At the PET-MAD corrected by r²SCAN, by thermodynamic integration level, Be<sub>15</sub>Cu<sub>2</sub>Ti<sub>2</sub> in R-3m, no. 166 shows a m.p. of 1639 K, a heat of fusion by a potential corrected by DFT of 429 kJ/mol and a volume change on fusion from a machine-learning potential with DFT corrections of 5.7 %.
In experiments on Si3Zr5 (P63/mcm), the melting point is 2210 °C (incongruent). At the PET-MAD corrected by r²SCAN, by thermodynamic integration level, Mn5Si3-type Si<sub>3</sub>Zr<sub>5</sub> shows a m.p. of 2599 K, a heat of fusion by a potential corrected by DFT of 317.6 kJ/mol and a volume change on fusion from a machine-learning potential with DFT corrections of 5.7 %.
At the PET-MAD corrected by r²SCAN, by thermodynamic integration level, RuY<sub>3</sub> in Pnma, no. 62 shows a m.p. of 1384 K, a heat of fusion by a potential corrected by DFT of 52.4 kJ/mol and a volume change on fusion from a machine-learning potential with DFT corrections of 2.0 %.